Crystal & Symmetry & System & Method & Remark & Result \\
\hline
pyrochlore La2Hf2O7 & Fd-3m & gap: HSE06, wavelength: 589, thickness: 500 & an independent-particle absorption spectrum (r2SCAN, shifted to HSE06's gap) & - & computed offset of the absorption edge above Eg 0.16 eV; refractive index n (λ = 589 nm) 2.03; refractive-index anisotropy at 589 nm 0.000 \\
monoclinic UMg2Ag3Se6 & No. 12 & - & HSE06 & - & computed band gap Eg 1.41 eV \\
orthorhombic Ga2S3 & No. 44 & - & r2SCAN & - & Ga–S nearest-neighbor distance 2.20 Å \\
monoclinic NS2AsF6 & No. 12 & - & HISS & - & band gap calculated with HISS 3.61 eV; offset of the lowest direct gap above the band gap calculated with HISS 0.01 eV \\
amorphous Zr33.33O66.67 & - & C at the O position & HSE06 & this method failed its lab check; a learned potential made the glass & standard deviation of the (+2/+1) charge transition level above the VBM across sites 0.28 eV; standard deviation of the (+1/0) charge transition level above the VBM across sites 0.37 eV; standard deviation of the (-1/-2) charge transition level above the VBM across sites 0.27 eV; standard deviation of the (+2/0) charge transition level above the VBM across sites 0.29 eV; standard deviation of the (0/-2) charge transition level above the VBM across sites 0.22 eV; standard deviation of the (+1/-2) charge transition level above the VBM across sites 0.16 eV \\
monoclinic In5RbS8 & No. 12 & In-on-S antisite defect, site 4i at 0.26 0 0.35 & r2SCAN with HSE06 band edges & further charges may be stable & PL FWHM (300 K, hole capture, initial charge +1) 0.39 eV \\
Sc2TcAl & Fm-3m & - & r2SCAN & - & shear modulus of elasticity 49 GPa; elastic modulus 128 GPa \\
monoclinic Au2GeO3 & No. 9 & - & PBEsol & - & θD from the mean sound velocity 178.6 K \\
hexagonal AuIr2Mg3La3 & No. 189 & - & r2SCAN & - & real dielectric function ε1(633 nm) -4.1; imaginary dielectric function ε2(633 nm) 21 \\
hexagonal InPt2Mg4Ge & No. 187 & - & r2SCAN & - & hyperbolic bandwidth 0.27 eV; avg. Im ε_inter for λ from 800 to 2500 nm 21 \\
trigonal VNpRbBr6 & No. 163 & - & r2SCAN+U+rVV10 & - & V–Br nearest-neighbor distance 2.66 Å; Np–Br nearest-neighbor distance 2.89 Å; Rb–Br nearest-neighbor distance 3.36 Å \\
tetragonal Ga6Au2Ca & No. 123 & - & r2SCAN & - & DOS at the Fermi level 0.41 per eV per atom \\
triclinic PdAgCl2F4 & No. 2 & - & r2SCAN & - & DOS at the Fermi level 0.26 per eV per atom \\
(11-20) trigonal FeOsBaO6 surface & No. 149 & 7.6 Å film & HSE12 & - & magnetization M 0.52 μB/atom \\
monoclinic ScAgCa2Se4 & No. 10 & - & r2SCAN & - & silver electric field gradient (Vzz) 3.01 ×10²¹ V/m²; EFG asymmetry parameter η at the Ag site 0.19; scandium electric field gradient (Vzz) -2.02 ×10²¹ V/m²; EFG asymmetry parameter η at the Sc site 0.22; Sc NQCC (absolute value) 10.8 MHz; frequency of the uppermost Sc NQR line 2.30 MHz \\
orthorhombic SnZnAsP & No. 24 & Sn vacancy, in the growth that favours it most & r2SCAN with HSE06 band edges & - & formation energy in the +2 charge state with the Fermi level at the valence band maximum 1.64 eV; formation energy in the +1 charge state with the Fermi level at the valence band maximum 1.86 eV; formation energy in the 0 charge state with the Fermi level at the valence band maximum 1.74 eV; formation energy in the -1 charge state with the Fermi level at the valence band maximum 3.48 eV; formation energy in the -2 charge state with the Fermi level at the valence band maximum 4.76 eV; formation energy in the -3 charge state with the Fermi level at the valence band maximum 5.85 eV \\
cubic SnSr3N & No. 221 & - & r2SCAN+rVV10 & - & Sr RMS displacement per axis at 298 K 0.109 Å; Sn RMS displacement per axis at 298 K 0.114 Å; N RMS displacement per axis at 298 K 0.095 Å \\
tetragonal Zn4Au3MgBa2 & No. 115 & - & r2SCAN & - & barium electric field gradient (Vzz) 0.48 ×10²¹ V/m²; Ba NQCC (absolute value) 2.72 MHz; frequency of the uppermost Ba NQR line 1.36 MHz; magnesium electric field gradient (Vzz) -0.73 ×10²¹ V/m²; EFG asymmetry parameter η at the Mg site 0.00 \\
V2MoCr3 & Cmmm & - & r2SCAN & - & volume magnetization μ0M 0.19 T; spin polarization at EF -57 % \\
orthorhombic ordered Sn0.5Ge0.25Si0.25 & No. 25 & at 0.5 GPa & mBEEF & - & density of electronic states g(E) within roughly 0.2 eV on either side of the Fermi level 0.025 states/eV per atom \\
LiCePO & P4/nmm & - & r2SCAN & - & O 2p electron count per atom (filled states) 4.6; DOS-weighted average of E − E_VBM over occupied O 2p states -4.48 eV \\
Sc3V2Si3 & P63/mcm & - & r2SCAN & - & nearest-neighbour V–V distance 2.61 Å; V–Si nearest-neighbor distance 2.68 Å; Sc–Si nearest-neighbor distance 2.69 Å \\
monoclinic Ga3PAs2 & No. 6 & neutral Ga-on-As antisite defect (site 2 of 4), 24-atom cell, from the pure elements & r2SCAN & doubtful & formation energy E_f 2.00 eV \\
trigonal In3Rh2Hf3 & No. 157 & neutral Hf-on-Rh antisite defect, 48-atom cell & AM05 & - & density of electronic states g(E) within roughly 0.4 eV on either side of the Fermi level 0.547 states/eV per atom \\
triclinic C11H9F3N4O7S & No. 2 & - & r2SCAN+rVV10 & - & convex hull distance ΔE_hull 438 meV per atom; atomisation energy per atom 4.72 eV/atom; mass density 1.85 g/cm^3 \\
(10-14) rhombohedral TaIr3Ba4O12 surface & No. 166 & terminated by half a layer of Ba2O2, with Ir beneath, from the bulk band edges & r2SCAN & - & VBM depth below vacuum 3.55 eV \\
(10-11) rhombohedral Ni7Ca3B2 surface & No. 166 & Ca-terminated, with Ni, Ca and B beneath and, on the other side, Ni-terminated, with Ca and B beneath & r2SCAN & - & mean E_surf 1.55 J m⁻²; mean tensile surface stress τ (in-plane average) 2.2 N/m \\
(010) monoclinic TaMg2YO6 surface & No. 7 & against: SiC & HSE06, as a correction to r2SCAN & - & surface IP (HSE06) 8.17 eV; surface HSE06 electron affinity 2.21 eV \\
Pd2Si contact on CdTe (001) & - & - & r2SCAN with HSE06 band edges & this method failed a lab check: a barrier's change between two contacts on one III–V crystal; this method failed a lab check: a barrier's change between two nitrides or other such compounds on Si or Ge & Ec − EF at the interface 0.552 eV; EF − Ev at the interface 0.691 eV \\
Ga8Te3Se5 & P3m1 & +3% biaxial strain in the (0001) plane & r2SCAN+D3(BJ) & - & unit-cell edge length a 3.995 Å; cell parameter along the c axis 32.19 Å; mass density 4.984 g/cm^3; average distance from each atom to its closest neighbor 2.503 Å; shortest center-to-vertex distance in the Te coordination polyhedron 2.642 Å; maximum distance from Te to its first-shell neighbors 2.644 Å \\
orthorhombic AlCu2Mg2 & No. 71 & on the lattice of Mg2Pd2Al & HSE06 & - & density of electronic states g(E) within roughly 0.2 eV on either side of the Fermi level 0.288 states/eV per atom \\
LaNi5 contact on ZnO (000-1) & - & - & r2SCAN & - & interfacial energy per unit area (γ_int) -0.12 J m⁻² \\